formula	symmetry	case	lab value	theory	remark	result
tetragonal CuCdAlTe₃	I4̄2d, No. 122	-	-	r²SCAN+rVV10	-	volume 29.4 A^3/atom
monoclinic C₈H₆N₄O₂	P2₁/c, No. 14	-	-	HSE06	-	calculated lowest direct bandgap 4.41 eV; calculated E_gap with SO coupling 4.15 eV
orthorhombic C₄H₄BaO₆ (barium tartrate)	P2₁2₁2₁, No. 19	-	-	r²SCAN+rVV10	-	nearest-neighbour bond length d(H–O) 1.00 angstrom; nearest-neighbour bond length d(H–C) 1.10 angstrom; nearest-neighbour bond length d(C–O) 1.25 angstrom; nearest-neighbour bond length d(Ba–O) 2.75 angstrom
YCoZn	Pnma	-	-	r2SCAN	-	plasma frequency 2.55 eV; √⟨v_F²⟩ 2.53 ×10⁵ m/s; λ × ρ0 20.5 ×10⁻¹⁶ Ω m²; minimum unscreened plasma frequency 2.09 eV; maximum plasma frequency 3.02 eV; resistivity scaling figure of merit ρλ for the best axis 14.6 ×10⁻¹⁶ Ω m²
orthorhombic ZrPdSi	Pnma, No. 62	-	-	r2SCAN	-	electric field gradient Vzz at Zr -3.50 ×10²¹ V/m²; ηQ(Zr) 0.15; magnitude of e²qQ/h at the Zr site 14.9 MHz; Zr NQR frequency ν_NQR (highest line) 4.45 MHz; electric field gradient Vzz at Si 2.02 ×10²¹ V/m²; ηQ(Si) 0.16
hexagonal ZnO(0001)A/benitoite-type BaTiSi₃O₉(0001) heterostructure	-	-	-	r²SCAN+rVV10 with HSE06 band edges	-	VBO (ZnO − BaTiSi₃O₉) 1.20 eV; CBO (ZnO − BaTiSi₃O₉) -1.34 eV
monoclinic Sn₂As₂STe₄	C2/m, No. 12	-	-	HSE06	-	calculated E_gap 0.40 eV
tetragonal Mg₄PtCu	I422, No. 97	-	-	r2SCAN	-	formation energy from the elements -0.43 eV per atom
monoclinic ZrVTe₄	P2/m, No. 10	-	-	r²SCAN+rVV10	-	plasma frequency 2.54 eV; √⟨v_F²⟩ 4.47 ×10⁵ m/s; λ × ρ0 37.7 ×10⁻¹⁶ Ω m²; minimum unscreened plasma frequency 2.07 eV; maximum plasma frequency 2.80 eV; resistivity scaling figure of merit ρλ for the best axis 32.7 ×10⁻¹⁶ Ω m²
Mo6Al7	R-3m	-	-	r2SCAN	-	DOS near EF (about ±0.4 eV) 0.533 states/eV per atom
orthorhombic Cu₂PdO₃	Cccm, No. 66	-	-	r²SCAN+U+rVV10	-	K0 175 GPa
Ba3GeO5	R3m	-	Ba3GeO5 (tetragonal): refractive index = 1.9 (at 589 nm, least principal value), refractive index = 1.91 (at 589 nm, greatest principal value)	r2SCAN	-	no 1.845; n (E ∥ c) 1.839
monoclinic Mn₃FeGe₂(3 1 0) slab	Cm, No. 8	-	-	r2SCAN	-	surface energy 1.18 J/m²
monoclinic Ba₃Pr₂UAs₆	C2/m, No. 12	-	-	r²SCAN+rVV10 shifted to the HSE06 gap	-	589 nm refractive index along an indicatrix axis inclined at 12° to a 3.42; n (E ∥ b, λ = 589 nm) 3.77; RI at 589 nm (31° from the c axis) 3.41
triclinic Sr₂MgWO₆ (strontium magnesium tungstate)	P1̄, No. 2	-	-	PET-OMAD-S (machine-learned potential)	-	lowest zone-center optical phonon frequency (negative if imaginary) 26.05 1/cm
RuCoNiAl3	P4mm	-1% biaxial strain in the (110) plane	-	r2SCAN	-	strain perpendicular to the (110) plane 0.562 %
triclinic Lu₅TlWO₁₂	P1, No. 1	-	-	PBEsol	-	lowest zone-center optical phonon frequency (negative if imaginary) 67.68 1/cm; mean electronic dielectric constant ε∞ 5.104; n∞ (orientational average) 2.259
hexagonal TbNb₆Sn₆	P6/mmm, No. 191	-	-	r2SCAN	4f levels left out	calculated E_gap 0.00 eV
cubic ScAl₃(100)/cubic GaSb(100) interface	-	-	-	r²SCAN+rVV10	this method failed a lab check: work of separation	work of interfacial separation 1.34 J/m²
tetragonal Pr₂Co₃RuSi₄	P4̄m2, No. 115	-	-	r2SCAN	-	theoretical density 6.91 g/cm³; decomposition energy ΔEd (compound minus competing phases) 5 meV atom⁻¹; total DOS at the Fermi energy 0.45 per eV per atom
tetragonal Y₃Rh₂Au	P4/mmm, No. 123	-	-	r2SCAN	-	Fermi-level density of states g(EF) in the presence of SOC 0.55 per eV per atom
monoclinic NaNbO₂F₂	P2₁/c, No. 14	-	-	r2SCAN	-	highest phonon frequency ω_max 940 1/cm; mean phonon frequency 314 1/cm; equivalent Debye temperature for the first phonon frequency moment 603 K; width of the widest forbidden frequency range between phonon bands 16 1/cm; zero-point energy 58.4 meV atom⁻¹; specific heat at constant volume at 298 K 0.650 J/(g K)
tetragonal Ti₂Si	P4/nmm, No. 129	-	-	WC	doubtful: it includes the strain energy of another functional's geometry	formation energy from the elements -0.68 eV per atom
Cd5Hg2Te7	R3m	-	-	HLE16	-	hole effective mass mh* harmonically averaged over directions 0.243 m₀